At the r2SCAN+U level, Ce1 Cl8 Rb1 Sn2 in C2/m shows a magnetic moment of 1.00 μB per formula unit. At the DFT-r2SCAN level, Bi1 F4 Tl1 in R-3m shows a magnetic moment of 0.00 μB per formula unit. According to DFT (LDA), Sc4 Se3 Ti1 in Cmmm (remark: not the ground state) has a magnetic moment of 3.04 μB per formula unit. At the DFT-r2SCAN level, Bi1 Pd3 in Pmma shows a total spin moment of 0.00 μB per formula unit. At the TPSS level, Fe1 Ir2 Zn1 in P4/mmm shows a magnetic moment per formula unit of 0.00 μB. According to DFT-PBEsol, Li3Pt2H3 in I4/mmm has a magnetic moment per formula unit of 0.00 μB. At the DFT-PBEsol level, Fe3 Sn1 in P63/mmc shows a net magnetic moment of 6.6 μB/formula unit. At the r2SCAN+D4 level, Br1 Zr1 in R-3m shows a net magnetisation per formula unit of 0.00 μ_B. According to DFT-r2SCAN, BaCo5P3 in Cmcm (remark: the magnetic order is undecided) has a magnetic moment of 2.98 μB/formula unit. At the vdW-DF3-opt2 level, Ga2 S1 Se1 in P-3m1 shows a magnetic moment per formula unit of 0.00 μB. At the LDA (VWN) level, Co4Zn in I4/m shows a net magnetic moment of 5.88 μB per formula unit. According to DFT-r2SCAN, B2 Os3 Sc1 in P6/mmm has a total magnetic moment of 0.00 μB/formula unit. According to DFT-r2SCAN, SrRh3O6 in P-31m (remark: the magnetic order is undecided) has a total spin moment per formula unit of 0.00 μB. According to r2SCAN+D4, Au1 Br4 Cu1 in P1 has a total spin moment of 0.00 μB per formula unit. According to DFT-r2SCAN, BeZn2 in P4/mmm has a magnetic moment per formula unit of 0.00 μB. At the LDA (VWN) level, CuPdNi2 in P2/m (remark: another spin order may be lower) shows a magnetic moment of 1.21 μB/formula unit. According to DFT-r2SCAN, Al2 P4 Sn1 Zn1 in I-4 has a net moment per formula unit of 0.00 μB. At the MS2 level, cubic RbNiF3 in Pm-3m shows a magnetic moment per formula unit of 0.00 μB. At the r2SCAN+rVV10 level, Cs2 Pd1 Se4 in Cmcm shows a total magnetic moment of 0.00 μB per formula unit. At the HSE06+D3 level, GdAl2 in Fd-3m shows a net magnetic moment of 7.39 μB/formula unit. According to DFT-PBE, O6 Sr2 Ta1 Tl1 in R3 has a magnetic moment of 0.00 μB/formula unit. At the MN15-L level, CoAg3 in Pm-3m (remark: doubtful; another spin order may be lower) shows a total spin moment of 2.01 μB per formula unit. According to DFT-r2SCAN, Bi2 Fe1 Hf4 in I4/mcm has a net magnetic moment of 1.41 μB per formula unit. According to r2SCAN+rVV10, Cr1 Ni5 in Cmmm (remark: the magnetic order is undecided) has a magnetic moment of 4.98 μB per formula unit.